* Ge3Si8C3 (space group Cm, monoclinic): GGA-PBE volume of the conventional unit cell (Z = 2) 464.5 Å³, volume per atom 16.59 Å³
* Ni3S (space group C2/m): MACE-MPA-0 (machine-learned potential) unit-cell volume (Z = 4) 192.2 Å³
* Ge2TiSbTe5 (space group P3m1, trigonal): rev-vdW-DF2 volume of the conventional unit cell (9 atoms) 253.3 Å³
* delafossite CuGaO2: r2SCANh volume of the unit cell (hexagonal axes) 129.7 Å³, number of formula units Z 3
* La2(N2)(CN2) (space group R-3m): r2SCAN+rVV10 cell volume V (hexagonal axes) 346.9 Å³, number of atoms in the cell 21, volume per atom 16.52 Å³
* BaCu2In3 (space group P6/mmm, hexagonal): GGA-PBEsol cell volume V 134.6 Å³, number of atoms in the cell 6, volume per atom 22.43 Å³
* Lu2Zn2Al4SiGe (space group Amm2, orthorhombic): HISS volume of the unit cell 357.2 Å³, number of formula units Z 2
* rock-salt ZrN: WC volume of the conventional unit cell 95.45 Å³, number of atoms in the cell 8